Simulation summary

According to SOGGA11, V2FeCo3 in C2 has a unit cell volume of 145.1 Å³ and a number of atoms in the cell of 12. At the LDA level, rock-salt HfC in Fm-3m shows a volume of the unit cell of 95.96 Å³ and a number of formula units Z of 4.